{"formula": "HfReSi", "sg": "P-62m", "xc": "r²SCAN", "magnetization M [Bohr magnetons per atom]": 0.0}